DFT results

MgZnNi4O8 in C2/m by HSE → computed least direct gap 2.04 eV
Tl3WI2Br6 in P-1 by HSE → computed band gap 0.39 eV
La8RhAg2 in C2/m by r²SCAN → shear modulus 11.0 GPa, Young's modulus 29.8 GPa, Poisson ratio 0.36, density 6.84 g/cm³, hydrostatic bulk modulus 33.6 GPa, universal anisotropy index 1.7
Hf3TaAs in Pm-3m by vdW-DF → formation energy 0.49 eV/atom
tungstenite (WS2) in P63/mmc, nearest-neighbor Re_W–v_W pair by HSE (remark: the donor level of Re_W is probably too deep) → binding energy (positive if they attract) (Re_W(+1) + v_W(-1) → Re_W–v_W(0)) 0.53 eV, binding energy (positive if they attract) (Re_W(+1) + v_W(-2) → Re_W–v_W(-1)) 1.21 eV, binding energy (positive if they attract) (Re_W(0) + v_W(-2) → Re_W–v_W(-2)) 1.35 eV
YSbTe4 in P4/nmm by optB86b-vdW → formation energy -0.64 eV/atom
CaCu2Zn4 in I4/mmm by r²SCAN → unscreened plasma energy of free electrons 5.61 eV, least unscreened plasma energy over polarisations 5.56 eV, lowest plasmon 12.50 eV, plasmonic quality −ε1/ε2 at 633 nm 0.30, sunlight absorbed by an opaque piece 32 %, daylight through a 10 nm film 28 %
TmSbO4 in P-1 by r²SCAN → formation energy -2.68 eV/atom
a-SiO2/Y3Nb interface by r²SCAN (remark: a learned potential made the glass) → effective work function 3.273 eV, work function of the parted electrode 2.876 eV
CdAlSbSe in R3m, -2% biaxial strain in the (0001) plane by r²SCAN (remark: without LO-TO splitting) → highest zone-center phonon 348 cm-1
Rb3PtO2 in Pnnm by r2SCAN+rVV10 → hole mass (along a) 7.1 m_e, hole mass (along c) 11 m_e, hole mass (along b) 15 m_e
LaTi2Fe9 in R-3m by r²SCAN → site moments (La) -0.29 μB, site moments (Ti) -1.29 μB